## La8RuAu5 (I-4)
DFT-r2SCAN results
unscreened plasma frequency: 1.64 eV
r.m.s. Fermi speed: 1.61 ×10⁵ m/s
λ × ρ$_{0}$: 31.8 ×10⁻¹⁶ Ω m²
lowest Drude plasma frequency: 1.56 eV
plasma frequency along the direction where it is highest: 1.68 eV
resistivity–mean free path product along the best axis: 30.8 ×10⁻¹⁶ Ω m²

## LaMgSnBi (No. 47)
r2SCAN+rVV10 results
unscreened plasma frequency: 6.57 eV
r.m.s. Fermi speed: 9.32 ×10⁵ m/s
λ × ρ$_{0}$: 11.2 ×10⁻¹⁶ Ω m²
lowest Drude plasma frequency: 5.59 eV
plasma frequency along the direction where it is highest: 7.07 eV
resistivity–mean free path product along the best axis: 10.1 ×10⁻¹⁶ Ω m²

## La$_{11}$Au$_{4}$In$_{9}$ (No. 65)
DFT-r2SCAN results
unscreened plasma frequency: 2.27 eV
r.m.s. Fermi speed: 2.90 ×10⁵ m/s
λ × ρ$_{0}$: 29.9 ×10⁻¹⁶ Ω m²
lowest Drude plasma frequency: 1.66 eV
plasma frequency along the direction where it is highest: 3.04 eV
resistivity–mean free path product along the best axis: 16.5 ×10⁻¹⁶ Ω m²

## HfTi$_{2}$ (No. 191)
DFT-r2SCAN results
unscreened plasma frequency: 2.60 eV
r.m.s. Fermi speed: 2.96 ×10⁵ m/s
λ × ρ$_{0}$: 22.9 ×10⁻¹⁶ Ω m²
lowest Drude plasma frequency: 2.52 eV
plasma frequency along the direction where it is highest: 2.74 eV
resistivity–mean free path product along the best axis: 20.9 ×10⁻¹⁶ Ω m²

## Ag2SbSe2S (Cmc21)
r2SCAN+rVV10 results
unscreened plasma frequency: 1.86 eV
r.m.s. Fermi speed: 2.05 ×10⁵ m/s
λ × ρ$_{0}$: 32.6 ×10⁻¹⁶ Ω m²
lowest Drude plasma frequency: 1.73 eV
plasma frequency along the direction where it is highest: 2.02 eV
resistivity–mean free path product along the best axis: 31.3 ×10⁻¹⁶ Ω m²

## CeCu2Al3 (P6/mmm)
DFT-r2SCAN results
unscreened plasma frequency: 3.94 eV
r.m.s. Fermi speed: 5.28 ×10⁵ m/s
λ × ρ$_{0}$: 18.1 ×10⁻¹⁶ Ω m²
lowest Drude plasma frequency: 3.62 eV
plasma frequency along the direction where it is highest: 4.09 eV
resistivity–mean free path product along the best axis: 16.5 ×10⁻¹⁶ Ω m²

## Sr$_{4}$Pd$_{2}$Bi$_{5}$ (No. 10)
r2SCAN+rVV10 results
unscreened plasma frequency: 2.80 eV
r.m.s. Fermi speed: 4.74 ×10⁵ m/s
λ × ρ$_{0}$: 35.6 ×10⁻¹⁶ Ω m²
lowest Drude plasma frequency: 2.42 eV
plasma frequency along the direction where it is highest: 3.38 eV
resistivity–mean free path product along the best axis: 26.2 ×10⁻¹⁶ Ω m²

## Ag$_{3}$Zn$_{7}$Ga (No. 156)
DFT-r2SCAN results
unscreened plasma frequency: 6.70 eV
r.m.s. Fermi speed: 10.1 ×10⁵ m/s
λ × ρ$_{0}$: 11.9 ×10⁻¹⁶ Ω m²
lowest Drude plasma frequency: 6.38 eV
plasma frequency along the direction where it is highest: 6.85 eV
resistivity–mean free path product along the best axis: 11.4 ×10⁻¹⁶ Ω m²

## Y$_{4}$AlSi$_{4}$ (No. 12)
DFT-r2SCAN results
unscreened plasma frequency: 2.78 eV
r.m.s. Fermi speed: 3.74 ×10⁵ m/s
λ × ρ$_{0}$: 25.9 ×10⁻¹⁶ Ω m²
lowest Drude plasma frequency: 2.48 eV
plasma frequency along the direction where it is highest: 3.25 eV
resistivity–mean free path product along the best axis: 19.3 ×10⁻¹⁶ Ω m²

## RuPd$_{2}$Pt$_{2}$ (No. 166)
DFT-r2SCAN results
unscreened plasma frequency: 6.23 eV
r.m.s. Fermi speed: 3.86 ×10⁵ m/s
λ × ρ$_{0}$: 5.72 ×10⁻¹⁶ Ω m²
lowest Drude plasma frequency: 5.07 eV
plasma frequency along the direction where it is highest: 6.74 eV
resistivity–mean free path product along the best axis: 4.86 ×10⁻¹⁶ Ω m²

## Sr$_{2}$Zn$_{4}$Ga (No. 11)
DFT-r2SCAN results
unscreened plasma frequency: 3.39 eV
r.m.s. Fermi speed: 4.73 ×10⁵ m/s
λ × ρ$_{0}$: 21.9 ×10⁻¹⁶ Ω m²
lowest Drude plasma frequency: 3.32 eV
plasma frequency along the direction where it is highest: 3.48 eV
resistivity–mean free path product along the best axis: 20.3 ×10⁻¹⁶ Ω m²

## Cu$_{3}$Au$_{2}$ (No. 12)
DFT-r2SCAN results
unscreened plasma frequency: 7.82 eV
r.m.s. Fermi speed: 11.0 ×10⁵ m/s
λ × ρ$_{0}$: 9.03 ×10⁻¹⁶ Ω m²
lowest Drude plasma frequency: 7.71 eV
plasma frequency along the direction where it is highest: 7.98 eV
resistivity–mean free path product along the best axis: 8.64 ×10⁻¹⁶ Ω m²

## Sc$_{3}$Zr$_{2}$Fe$_{2}$ (No. 12)
DFT-r2SCAN results
unscreened plasma frequency: 1.81 eV
r.m.s. Fermi speed: 1.73 ×10⁵ m/s
λ × ρ$_{0}$: 28.8 ×10⁻¹⁶ Ω m²
lowest Drude plasma frequency: 1.49 eV
plasma frequency along the direction where it is highest: 2.15 eV
resistivity–mean free path product along the best axis: 21.2 ×10⁻¹⁶ Ω m²

## ScMgZnSn (Pmmm)
DFT-r2SCAN results
unscreened plasma frequency: 5.11 eV
r.m.s. Fermi speed: 8.03 ×10⁵ m/s
λ × ρ$_{0}$: 15.5 ×10⁻¹⁶ Ω m²
lowest Drude plasma frequency: 4.83 eV
plasma frequency along the direction where it is highest: 5.47 eV
resistivity–mean free path product along the best axis: 13.2 ×10⁻¹⁶ Ω m²

## Pd$_{6}$AuBi$_{3}$ (No. 12)
DFT-r2SCAN results
unscreened plasma frequency: 3.94 eV
r.m.s. Fermi speed: 4.59 ×10⁵ m/s
λ × ρ$_{0}$: 16.0 ×10⁻¹⁶ Ω m²
lowest Drude plasma frequency: 3.45 eV
plasma frequency along the direction where it is highest: 4.62 eV
resistivity–mean free path product along the best axis: 12.4 ×10⁻¹⁶ Ω m²

## Ti6AlBi2 (P-62m)
DFT-r2SCAN results
unscreened plasma frequency: 1.24 eV
r.m.s. Fermi speed: 2.17 ×10⁵ m/s
λ × ρ$_{0}$: 70.7 ×10⁻¹⁶ Ω m²
lowest Drude plasma frequency: 0.76 eV
plasma frequency along the direction where it is highest: 1.85 eV
resistivity–mean free path product along the best axis: 30.0 ×10⁻¹⁶ Ω m²

## Y$_{2}$Rh$_{3}$Al$_{5}$ (No. 36)
DFT-r2SCAN results
unscreened plasma frequency: 3.24 eV
r.m.s. Fermi speed: 3.87 ×10⁵ m/s
λ × ρ$_{0}$: 19.1 ×10⁻¹⁶ Ω m²
lowest Drude plasma frequency: 1.92 eV
plasma frequency along the direction where it is highest: 4.49 eV
resistivity–mean free path product along the best axis: 10.5 ×10⁻¹⁶ Ω m²

## TaNb$_{2}$O$_{6}$ (No. 136)
DFT-r2SCAN results
unscreened plasma frequency: 2.19 eV
r.m.s. Fermi speed: 3.05 ×10⁵ m/s
λ × ρ$_{0}$: 31.6 ×10⁻¹⁶ Ω m²
lowest Drude plasma frequency: 1.07 eV
plasma frequency along the direction where it is highest: 2.58 eV
resistivity–mean free path product along the best axis: 22.9 ×10⁻¹⁶ Ω m²

## La$_{6}$ScIn (No. 123)
DFT-r2SCAN results
unscreened plasma frequency: 2.17 eV
r.m.s. Fermi speed: 2.39 ×10⁵ m/s
λ × ρ$_{0}$: 26.9 ×10⁻¹⁶ Ω m²

## Y$_{3}$Si$_{5}$ (No. 43)
DFT-r2SCAN results
unscreened plasma frequency: 2.56 eV
r.m.s. Fermi speed: 3.54 ×10⁵ m/s
λ × ρ$_{0}$: 28.5 ×10⁻¹⁶ Ω m²
lowest Drude plasma frequency: 2.13 eV
plasma frequency along the direction where it is highest: 3.12 eV
resistivity–mean free path product along the best axis: 20.9 ×10⁻¹⁶ Ω m²

## La$_{4}$Ce$_{3}$YN$_{8}$ (No. 166)
DFT-r2SCAN results
unscreened plasma frequency: 2.68 eV
r.m.s. Fermi speed: 3.08 ×10⁵ m/s
λ × ρ$_{0}$: 28.5 ×10⁻¹⁶ Ω m²
lowest Drude plasma frequency: 2.52 eV
plasma frequency along the direction where it is highest: 2.75 eV
resistivity–mean free path product along the best axis: 26.9 ×10⁻¹⁶ Ω m²

## YTaCo$_{4}$B$_{4}$ (No. 123)
DFT-r2SCAN results
unscreened plasma frequency: 3.92 eV
r.m.s. Fermi speed: 3.55 ×10⁵ m/s
λ × ρ$_{0}$: 12.1 ×10⁻¹⁶ Ω m²
lowest Drude plasma frequency: 3.76 eV
plasma frequency along the direction where it is highest: 4.22 eV
resistivity–mean free path product along the best axis: 10.7 ×10⁻¹⁶ Ω m²

## Y2MgCu16 (R3m)
DFT-r2SCAN results
unscreened plasma frequency: 4.59 eV
r.m.s. Fermi speed: 4.78 ×10⁵ m/s
λ × ρ$_{0}$: 12.0 ×10⁻¹⁶ Ω m²
lowest Drude plasma frequency: 4.53 eV
plasma frequency along the direction where it is highest: 4.70 eV
resistivity–mean free path product along the best axis: 11.9 ×10⁻¹⁶ Ω m²

## Y$_{6}$Pt$_{13}$Al$_{4}$ (No. 229)
DFT-r2SCAN results
unscreened plasma frequency: 2.79 eV
r.m.s. Fermi speed: 4.55 ×10⁵ m/s
λ × ρ$_{0}$: 30.4 ×10⁻¹⁶ Ω m²